Calculated properties

We ran r2SCAN on Sc3Ir2Sn (P4/mmm) and found that its distance to the convex hull is 32 meV per atom, its cohesive energy per atom is 5.88 eV per atom, its density of states at the Fermi energy is 0.32 per eV per atom, its γ_bare is 4.56 mJ/(mol K²), its density ρ is 9.41 g/cm^3 and its DFT+SOC formation energy is -0.935 eV per atom.

We ran r2SCAN on Mo2Zn9Al3 (P-3m1) and found that its distance to the convex hull is 31 meV per atom, its cohesive energy per atom is 2.64 eV per atom, its density of states at the Fermi energy is 0.26 per eV per atom, its γ_bare is 8.5 mJ/(mol K²) and its density ρ is 6.45 g/cm^3.

When Y2ScAgO (P4/mmm) is calculated with r2SCAN, the distance to the convex hull is 76 meV per atom, the cohesive energy per atom is 4.96 eV per atom, the density of states at the Fermi energy is 0.83 per eV per atom, the γ_bare is 9.75 mJ/(mol K²) and the density ρ is 5.79 g/cm^3.

When LaC (C2/m, no. 12) is calculated with r2SCAN, the distance to the convex hull is 41 meV per atom, the cohesive energy per atom is 6.02 eV per atom, the density of states at the Fermi energy is 0.43 per eV per atom, the γ_bare is 2.00 mJ/(mol K²) and the density ρ is 6.19 g/cm^3.

We ran r2SCAN on Au5Li4 (I4/mmm, no. 139) and found that its distance to the convex hull is 17 meV per atom, its cohesive energy per atom is 3.09 eV per atom, its density of states at the Fermi energy is 0.18 per eV per atom, its γ_bare is 3.87 mJ/(mol K²), its density ρ is 11.89 g/cm^3 and its DFT+SOC formation energy is -0.488 eV per atom.

We ran r2SCAN on Fe2Bi5O12 (C2/m, no. 12) and found that its distance to the convex hull is 43 meV per atom, its cohesive energy per atom is 4.15 eV per atom, its density of states at the Fermi energy is 0.20 per eV per atom, its γ_bare is 9.1 mJ/(mol K²), its density ρ is 8.61 g/cm^3 and its DFT+SOC formation energy is -1.138 eV per atom.

When W8Ta2Ti (C2/m, no. 12) is calculated with r2SCAN, the distance to the convex hull is 32 meV per atom, the cohesive energy per atom is 7.74 eV per atom, the density of states at the Fermi energy is 0.49 per eV per atom, the γ_bare is 12.8 mJ/(mol K²), the density ρ is 17.54 g/cm^3 and the DFT+SOC formation energy is -0.066 eV per atom.

When BaFeP2O8 (C2/m, no. 12) is calculated with r2SCAN+U, the distance to the convex hull is 57 meV per atom, the density of states at the Fermi energy is 0.24 per eV per atom, the γ_bare is 6.8 mJ/(mol K²) and the density ρ is 3.93 g/cm^3.

When AgSc3O (Pm-3m, no. 221) is calculated with r2SCAN, the distance to the convex hull is 38 meV per atom, the cohesive energy per atom is 5.00 eV per atom, the density of states at the Fermi energy is 0.75 per eV per atom, the γ_bare is 8.85 mJ/(mol K²) and the density ρ is 5.08 g/cm^3.

We ran r2SCAN on GaAgMg3 (C2/m, no. 12) and found that its distance to the convex hull is 61 meV per atom, its cohesive energy per atom is 2.28 eV per atom, its density of states at the Fermi energy is 0.33 per eV per atom, its γ_bare is 3.85 mJ/(mol K²) and its density ρ is 4.33 g/cm^3.

When NiCuSe4 (C2/m, no. 12) is calculated with r2SCAN, the distance to the convex hull is 66 meV per atom, the cohesive energy per atom is 3.27 eV per atom, the density of states at the Fermi energy is 0.38 per eV per atom, the γ_bare is 5.34 mJ/(mol K²) and the density ρ is 6.55 g/cm^3.

When La8RuAg2N (P-1) is calculated with r2SCAN, the distance to the convex hull is 69 meV per atom, the cohesive energy per atom is 4.42 eV per atom, the density of states at the Fermi energy is 0.94 per eV per atom, the γ_bare is 26.5 mJ/(mol K²) and the density ρ is 6.64 g/cm^3.

We ran r2SCAN on Au3AgY2 (P4mm, no. 99) and found that its distance to the convex hull is 0.0 meV per atom, its cohesive energy per atom is 4.35 eV per atom, its density of states at the Fermi energy is 0.36 per eV per atom, its γ_bare is 5.04 mJ/(mol K²), its density ρ is 11.56 g/cm^3 and its DFT+SOC formation energy is -0.797 eV per atom.

When Y2Mg2Cu15 (R-3m) is calculated with r2SCAN, the distance to the convex hull is 45 meV per atom, the cohesive energy per atom is 3.81 eV per atom, the density of states at the Fermi energy is 0.52 per eV per atom, the γ_bare is 23.2 mJ/(mol K²) and the density ρ is 7.35 g/cm^3.

We ran r2SCAN on RuGdB2 (Pnma, no. 62) and found that its distance to the convex hull is 11 meV per atom, its cohesive energy per atom is 6.26 eV per atom, its density of states at the Fermi energy is 0.57 per eV per atom, its γ_bare is 5.36 mJ/(mol K²) and its density ρ is 9.20 g/cm^3.

We ran r2SCAN on MgSc2Y (P4mm, no. 99) and found that its distance to the convex hull is 54 meV per atom, its cohesive energy per atom is 3.47 eV per atom, its density of states at the Fermi energy is 0.91 per eV per atom, its γ_bare is 8.56 mJ/(mol K²) and its density ρ is 3.19 g/cm^3.

We ran r2SCAN on PtCdSr2O6 (P21/c, no. 14) and found that its distance to the convex hull is 56 meV per atom, its cohesive energy per atom is 4.46 eV per atom, its density of states at the Fermi energy is 0.47 per eV per atom, its γ_bare is 11.1 mJ/(mol K²), its density ρ is 7.05 g/cm^3 and its DFT+SOC formation energy is -1.747 eV per atom.

We ran r2SCAN on Ir2NiSc (P4/mmm, no. 123) and found that its distance to the convex hull is 72 meV per atom, its cohesive energy per atom is 6.30 eV per atom, its density of states at the Fermi energy is 0.76 per eV per atom, its γ_bare is 7.20 mJ/(mol K²), its density ρ is 14.26 g/cm^3 and its DFT+SOC formation energy is -0.564 eV per atom.

We ran r2SCAN+rVV10 on HgCuAgGeTe4 (I-4, no. 82) and found that its distance to the convex hull is 8 meV per atom, its cohesive energy per atom is 2.87 eV per atom, its density of states at the Fermi energy is 0.03 per eV per atom, its γ_bare is 0.64 mJ/(mol K²), its density ρ is 6.64 g/cm^3 and its DFT+SOC formation energy is -0.105 eV per atom.

We ran r2SCAN+U on PuAg3F8 (C2/m, no. 12) and found that its distance to the convex hull is 20 meV per atom, its density of states at the Fermi energy is 0.46 per eV per atom, its γ_bare is 13.1 mJ/(mol K²), its density ρ is 6.93 g/cm^3 and its DOS at E_F with SOC is 0.52 per eV per atom.

We ran r2SCAN on PtHf2P (P21/m, no. 11) and found that its distance to the convex hull is 106 meV per atom, its cohesive energy per atom is 6.67 eV per atom, its density of states at the Fermi energy is 0.33 per eV per atom, its γ_bare is 3.08 mJ/(mol K²), its density ρ is 13.6 g/cm^3 and its DFT+SOC formation energy is -1.225 eV per atom.

When GaAg (Pmmn, no. 59) is calculated with r2SCAN, the distance to the convex hull is 34 meV per atom, the cohesive energy per atom is 2.83 eV per atom, the density of states at the Fermi energy is 0.25 per eV per atom, the γ_bare is 1.20 mJ/(mol K²) and the density ρ is 8.70 g/cm^3.

We ran r2SCAN on Sn2Sc5Sb (I4/mcm, no. 140) and found that its distance to the convex hull is 92 meV per atom, its cohesive energy per atom is 4.38 eV per atom, its density of states at the Fermi energy is 0.79 per eV per atom, its γ_bare is 14.96 mJ/(mol K²), its density ρ is 5.17 g/cm^3 and its DFT+SOC formation energy is -0.734 eV per atom.

We ran r2SCAN on trititanium aluminide (Ti3Al) (P63/mmc, no. 194) and found that its distance to the convex hull is 0.0 meV per atom, its cohesive energy per atom is 4.71 eV per atom, its density of states at the Fermi energy is 0.53 per eV per atom, its γ_bare is 5.00 mJ/(mol K²) and its density ρ is 4.28 g/cm^3. Measurements on it find a density of 4.2 g/cm³.

We ran r2SCAN on CoNi5S8 (F-43m, no. 216) and found that its distance to the convex hull is 18 meV per atom, its cohesive energy per atom is 4.17 eV per atom, its density of states at the Fermi energy is 0.34 per eV per atom, its γ_bare is 11.2 mJ/(mol K²) and its density ρ is 4.77 g/cm^3.

When InNi2FeC (P4/mmm, no. 123) is calculated with r2SCAN, the distance to the convex hull is 131 meV per atom, the cohesive energy per atom is 4.80 eV per atom, the density of states at the Fermi energy is 0.39 per eV per atom, the γ_bare is 4.60 mJ/(mol K²) and the density ρ is 8.61 g/cm^3.

We ran r2SCAN+rVV10 on ScY6Te8 (Fm-3m, no. 225) and found that its distance to the convex hull is 24 meV per atom, its cohesive energy per atom is 4.94 eV per atom, its density of states at the Fermi energy is 0.46 per eV per atom, its γ_bare is 16.4 mJ/(mol K²), its density ρ is 5.85 g/cm^3 and its DFT+SOC formation energy is -1.578 eV per atom.

When PdMn4Ta5 (P4/mmm, no. 123) is calculated with r2SCAN, the distance to the convex hull is 76 meV per atom, the cohesive energy per atom is 5.79 eV per atom, the density of states at the Fermi energy is 0.32 per eV per atom, the γ_bare is 7.5 mJ/(mol K²), the density ρ is 13.99 g/cm^3 and the DFT+SOC formation energy is -0.123 eV per atom.

We ran r2SCAN on Ir9NiTi2 (P4/mmm, no. 123) and found that its distance to the convex hull is 45 meV per atom, its cohesive energy per atom is 7.00 eV per atom, its density of states at the Fermi energy is 0.89 per eV per atom, its γ_bare is 25.1 mJ/(mol K²), its density ρ is 18.61 g/cm^3 and its DFT+SOC formation energy is -0.490 eV per atom.

We ran r2SCAN+rVV10 on InGeTe (R-3m) and found that its distance to the convex hull is 38 meV per atom, its cohesive energy per atom is 3.32 eV per atom, its density of states at the Fermi energy is 0.013 per eV per atom, its γ_bare is 0.09 mJ/(mol K²), its density ρ is 5.61 g/cm^3 and its DFT+SOC formation energy is -0.252 eV per atom.

We ran r2SCAN+U on MgMnO4 (C2221) and found that its distance to the convex hull is 256 meV per atom, its density of states at the Fermi energy is 0.16 per eV per atom, its γ_bare is 2.22 mJ/(mol K²) and its density ρ is 3.33 g/cm^3.

When AuSc3N (R-3c, no. 167) is calculated with r2SCAN, the distance to the convex hull is 0.0 meV per atom, the cohesive energy per atom is 5.39 eV per atom, the density of states at the Fermi energy is 0.75 per eV per atom, the γ_bare is 8.85 mJ/(mol K²), the density ρ is 6.82 g/cm^3 and the DFT+SOC formation energy is -1.356 eV per atom.